Computed values

r2SCAN predicts that CeRhAsN (space group P4/nmm, No. 129) has a bulk modulus K of 97 GPa.

r2SCAN+rVV10 predicts that In<sub>3</sub>AsS<sub>3</sub> (space group Cm, No. 8) has an atomic volume of 27 Å³ per atom.

r2SCAN predicts that SrPd(PO4)2 (space group C2/c) has an energy above the hull (EAH) of 4 meV/atom, an E<sub>coh</sub> of 5.11 eV atom⁻¹ and a density of 4.18 g/cm³.

r2SCAN shifted to the HSE06 gap gives Na<sub>2</sub>Cl<sub>3</sub>F<sub>6</sub> (space group C2/c, No. 15) an ion-clamped dielectric constant of 33.4, a Δn(λ → ∞) of 8.134, an optical anisotropy Δn (589 nm) of 2.014, an energy at which direct absorption first reaches 1 per micrometre of 0.36 eV and a computed blueshift of the absorption onset from the bandgap of 0.02 eV.

r2SCAN predicts that Sr2ScPt4Ge3 (space group P-4m2) has a reflectance trough wavelength of 480 nm and a reflectance at the dip minimum of 39 %.

r2SCANh gives Cu16NbP15N32 (space group I-4) an atomic volume of 10 Å³ per atom.

SevenNet-l3i5 (machine-learned potential) gives CdSnSeO<sub>6</sub> (space group P312, No. 149) an E<sub>f</sub> of -1.0 eV atom⁻¹.

r2SCAN+U predicts that CaLaBiFeO6 (space group Pc) has a C<sub>11</sub> of 226 GPa, a C<sub>12</sub> of 121 GPa, a C<sub>13</sub> of 104 GPa, a C<sub>22</sub> of 233 GPa, a C<sub>23</sub> of 103 GPa and a C<sub>33</sub> of 221 GPa.

r2SCAN+U+rVV10 predicts that TlBiNiCl6 (space group P312) has an energy above the hull (EAH) of 53 meV/atom, a density of 4.33 g/cm³ and a formation energy with SOC of -1.015 eV atom⁻¹.

r2SCAN+rVV10 predicts that Fm-3m GeTe(100) on P-4m2 HgCdTe2(001) [zincblende (100)] has a W<sub>sep</sub> of 0.32 J/m², a minimum interfacial distance of 3.18 angstrom and an interface dipole potential step ΔV of -0.05 eV.

r2SCAN+rVV10 gives CsBiGeS<sub>4</sub> (space group P2<sub>1</sub>/c, No. 14) a shear modulus μ of 13.2 GPa, a tensile modulus of 32.6 GPa, a Poisson's coefficient ν of 0.24, a density of 4.55 g/cm³, a K of 20.6 GPa and a universal anisotropy index (5G_V/G<sub>R</sub> + K<sub>V</sub>/K<sub>R</sub> − 6) of 1.2. In the lab, CsBiGeS4 (monoclinic) shows a density of 4.482 g/cm³ (153 K, calculated from X-ray cell).

r2SCAN gives K<sub>4</sub>ReO<sub>5</sub> (space group I4, No. 79) a hole eff. mass (ab plane) of 15 m0 and a m*<sub>h</sub>,∥c of 38 m0.